Computed values

Calculations on a Sr<sub>i</sub> center in strontium yttrium oxide (SrY<sub>2</sub>O<sub>4</sub>) in Fd-3m with r²SCAN with HSE06 band edges (remark: further charges may be stable) yield an unpaired-electron count n<sub>unp</sub> at a net charge of +2 of 0.00 and an unpaired-electron count n<sub>unp</sub> at a net charge of +1 of 1.
With r²SCAN+rVV10 with HSE06 band edges, we obtain for a S<sub>i</sub> center in 2H-SnS<sub>2</sub> in P-3m1 an unpaired-electron count n<sub>unp</sub> at a net charge of +4 of 0.00, an unpaired-electron count n<sub>unp</sub> at a net charge of +3 of 1, an unpaired-electron count n<sub>unp</sub> at a net charge of +2 of 0.00, an unpaired-electron count n<sub>unp</sub> at a net charge of +1 of 1 and an unpaired-electron count n<sub>unp</sub> at a net charge of 0 of 0.00.
Calculations on a N<sub>O</sub> center in BaZnCO<sub>3</sub>F<sub>2</sub> in P6<sub>3</sub>/m with r²SCAN with HSE06 band edges (remark: further charges may be stable) yield an unpaired-electron count n<sub>unp</sub> at a net charge of 0 of 1 and an unpaired-electron count n<sub>unp</sub> at a net charge of -1 of 0.00.
With r²SCAN with HSE06 band edges, we obtain for a F<sub>i</sub> center in rhombohedral GaF<sub>3</sub> an unpaired-electron count n<sub>unp</sub> at a net charge of +1 of 0.00, an unpaired-electron count n<sub>unp</sub> at a net charge of 0 of 1 and an unpaired-electron count n<sub>unp</sub> at a net charge of -1 of 0.00.
Calculations on a B<sub>i</sub> center in SrB<sub>2</sub>S<sub>4</sub> in P2<sub>1</sub>/c with r²SCAN with HSE06 band edges yield an unpaired-electron count n<sub>unp</sub> at a net charge of +3 of 0.00, an unpaired-electron count n<sub>unp</sub> at a net charge of +1 of 0.00, an unpaired-electron count n<sub>unp</sub> at a net charge of 0 of 1 and an unpaired-electron count n<sub>unp</sub> at a net charge of -1 of 0.00.
With r²SCAN with HSE06 band edges, we obtain for a V<sub>Mg</sub> center in wurtzite-stannite MgCu<sub>2</sub>SiS<sub>4</sub> (remark: further charges may be stable) an unpaired-electron count n<sub>unp</sub> at a net charge of -1 of 1 and an unpaired-electron count n<sub>unp</sub> at a net charge of -2 of 0.00.
Calculations on interstitial O in Li2ScIO6 in R3 with r²SCAN with HSE06 band edges yield an unpaired-electron count n<sub>unp</sub> at a net charge of +2 of 0.00, an unpaired-electron count n<sub>unp</sub> at a net charge of +1 of 1, an unpaired-electron count n<sub>unp</sub> at a net charge of 0 of 0.00 and an unpaired-electron count n<sub>unp</sub> at a net charge of -2 of 0.00.
With r²SCAN+rVV10 with HSE06 band edges, we obtain for a V<sub>La</sub> center in La<sub>4</sub>N<sub>2</sub>Se<sub>3</sub> in C2/c (site 8f at 0.16 0.42 0.57) an unpaired-electron count n<sub>unp</sub> at a net charge of +3 of 0.00, an unpaired-electron count n<sub>unp</sub> at a net charge of +2 of 1, an unpaired-electron count n<sub>unp</sub> at a net charge of +1 of 0.00 and an unpaired-electron count n<sub>unp</sub> at a net charge of -3 of 0.00.
Calculations on a N<sub>O</sub> center in calcium platinum tin oxide (Ca<sub>2</sub>PtSnO<sub>6</sub>) in P2<sub>1</sub>/c (site 4e at 0.14 0.2 0.45) with r²SCAN with HSE06 band edges yield an unpaired-electron count n<sub>unp</sub> at a net charge of 0 of 1 and an unpaired-electron count n<sub>unp</sub> at a net charge of -1 of 0.00.
Calculations on an Yb<sub>Ca</sub> center in orthorhombic SnCa<sub>2</sub> (site 4c at 0.16 0.25 0.57) with r²SCAN with HSE06 band edges yield an unpaired-electron count n<sub>unp</sub> at a net charge of +1 of 1 and an unpaired-electron count n<sub>unp</sub> at a net charge of 0 of 0.00.
Calculations on Ca vacancy in titanite-type CaGe2O5 in C2/c with r²SCAN with HSE06 band edges yield an unpaired-electron count n<sub>unp</sub> at a net charge of +2 of 0.00, an unpaired-electron count n<sub>unp</sub> at a net charge of +1 of 1, an unpaired-electron count n<sub>unp</sub> at a net charge of 0 of 0.00, an unpaired-electron count n<sub>unp</sub> at a net charge of -1 of 1 and an unpaired-electron count n<sub>unp</sub> at a net charge of -2 of 0.00.
With r²SCAN with HSE06 band edges, we obtain for interstitial Ti in SrTiO3 in R-3c (remark: further charges may be stable; By its imaginary polar vibration the perfect crystal would distort at 0 K, and these numbers are for the undistorted form) an unpaired-electron count n<sub>unp</sub> at a net charge of +4 of 0.00 and an unpaired-electron count n<sub>unp</sub> at a net charge of +3 of 1.
With r²SCAN with HSE06 band edges, we obtain for N on S's site in RbBS3 in P21/c (site 4e at 0.06 0.7 0.87) an unpaired-electron count n<sub>unp</sub> at a net charge of +1 of 0.00, an unpaired-electron count n<sub>unp</sub> at a net charge of 0 of 1 and an unpaired-electron count n<sub>unp</sub> at a net charge of -1 of 0.00.
With r²SCAN with HSE06 band edges, we obtain for Mn vacancy in MnAlSi in I4mm (remark: further charges may be stable) an unpaired-electron count n<sub>unp</sub> at a net charge of 0 of 1 and an unpaired-electron count n<sub>unp</sub> at a net charge of -1 of 0.00.
Calculations on Ge on N's site in Ge2ON2 in Cmc21 with r²SCAN with HSE06 band edges yield an unpaired-electron count n<sub>unp</sub> at a net charge of +3 of 0.00, an unpaired-electron count n<sub>unp</sub> at a net charge of 0 of 1 and an unpaired-electron count n<sub>unp</sub> at a net charge of -1 of 0.00.
With r²SCAN with HSE06 band edges, we obtain for a N<sub>Se</sub> center in MgCu<sub>2</sub>SiSe<sub>4</sub> in Pmn2<sub>1</sub> (site 2a at 0 0.7 0.34) (remark: further charges may be stable) an unpaired-electron count n<sub>unp</sub> at a net charge of 0 of 1 and an unpaired-electron count n<sub>unp</sub> at a net charge of -1 of 0.00.
Calculations on a Zr<sub>Sr</sub> center in Zr<sub>6</sub>SrO<sub>2</sub>F<sub>22</sub> in P6<sub>3</sub>mc with r²SCAN with HSE06 band edges (remark: further charges may be stable; The perfect crystal gains by a distortion that a defect or a carrier set off in another calculation, so it is probably unstable at 0 K, and these numbers are for the undistorted form) yield an unpaired-electron count n<sub>unp</sub> at a net charge of +2 of 0.00 and an unpaired-electron count n<sub>unp</sub> at a net charge of +1 of 1.
With r²SCAN with HSE06 band edges, we obtain for Cu vacancy in Ca2CuZn2P3 in P63/mmc an unpaired-electron count n<sub>unp</sub> at a net charge of 0 of 1 and an unpaired-electron count n<sub>unp</sub> at a net charge of -1 of 0.00.
Calculations on Ta vacancy in Ta2Ni3S8 in Pbam with r²SCAN with HSE06 band edges (remark: further charges may be stable) yield an unpaired-electron count n<sub>unp</sub> at a net charge of +1 of 0.00, an unpaired-electron count n<sub>unp</sub> at a net charge of 0 of 3 and an unpaired-electron count n<sub>unp</sub> at a net charge of -1 of 2.
Calculations on a Ti<sub>i</sub> center in zinc indium gallium oxide (ZnInGaO<sub>4</sub>) in R3m with r²SCAN with HSE06 band edges (remark: further charges may be stable) yield an unpaired-electron count n<sub>unp</sub> at a net charge of +4 of 0.00 and an unpaired-electron count n<sub>unp</sub> at a net charge of +3 of 1.
Calculations on a Mg<sub>La</sub> center in LaPS<sub>4</sub> in I4<sub>1</sub>/acd (site 8a at 0 0.25 0.38) with r²SCAN+rVV10 with HSE06 band edges yield an unpaired-electron count n<sub>unp</sub> at a net charge of +1 of 0.00, an unpaired-electron count n<sub>unp</sub> at a net charge of 0 of 1 and an unpaired-electron count n<sub>unp</sub> at a net charge of -1 of 0.00.
Calculations on a Ca<sub>i</sub> center in strontium calcium selenide (SrCaSe<sub>2</sub>) in P4/nmm with r²SCAN+rVV10 with HSE06 band edges (remark: further charges may be stable) yield an unpaired-electron count n<sub>unp</sub> at a net charge of +2 of 0.00 and an unpaired-electron count n<sub>unp</sub> at a net charge of +1 of 1.
Calculations on Bi on Ba's site in BaBi2O4 in C2/m with r²SCAN+rVV10 with HSE06 band edges (remark: further charges may be stable) yield an unpaired-electron count n<sub>unp</sub> at a net charge of +3 of 0.00, an unpaired-electron count n<sub>unp</sub> at a net charge of +2 of 1 and an unpaired-electron count n<sub>unp</sub> at a net charge of +1 of 0.00.
Calculations on Te vacancy in Ga2TeS2 in I41md with r²SCAN+rVV10 with HSE06 band edges (remark: further charges may be stable) yield an unpaired-electron count n<sub>unp</sub> at a net charge of +2 of 0.00, an unpaired-electron count n<sub>unp</sub> at a net charge of 0 of 0.00, an unpaired-electron count n<sub>unp</sub> at a net charge of -1 of 1 and an unpaired-electron count n<sub>unp</sub> at a net charge of -2 of 0.00.